Simulation summary

| Crystal | Space group | Method | Result |
|---|---|---|---|
| RhMgAs2 | R3m | LDA | unit cell volume (hexagonal axes) 268.9 Å³; number of formula units Z 3 |
| Os3ThNdSi3 | P4/nmm | r2SCAN | unit cell volume 297.9 Å³; number of atoms in the cell 16 |
| BaRh2Zn2 | I4/mmm | r2SCAN | unit cell volume (10 atoms) 203.8 Å³; volume per atom 20.38 Å³ |
| NbTa2C3 | P4/nmm | PBEsol | unit cell volume 131.7 Å³; number of atoms in the cell 12; volume per atom 10.98 Å³ |
| CrRh2 | Cmcm | r2SCAN+rVV10 | unit cell volume 153.7 Å³; number of atoms in the cell 12; volume per atom 12.81 Å³ |
| ordered Mg0.75Hg0.25Te | P-43m | r2SCAN | unit cell volume (8 atoms) 273.5 Å³ |
| rhombohedral S | R-3 | rev-vdW-DF2 | unit cell volume (hexagonal axes, 18 atoms) 406.4 Å³; volume per atom 22.58 Å³ |
| In2Al2STe3 | P3m1 | rev-vdW-DF2 | unit cell volume 250.8 Å³; number of formula units Z 1 |
| ordered Hg0.5Cd0.5O | Cm | r2SCAN | unit cell volume (24 atoms) 369.4 Å³ |
| CaY3Sb4S12 | Pm | r2SCAN+rVV10 | unit cell volume 454.6 Å³; number of atoms in the cell 20; volume per atom 22.73 Å³ |
| NaCl-type TmN | - | r2SCAN | unit cell volume 109.8 Å³; number of atoms in the cell 8 |
| Pt5Pd2V | Pbam | r2SCAN | unit cell volume (Z = 2) 238.4 Å³; volume per atom 14.90 Å³ |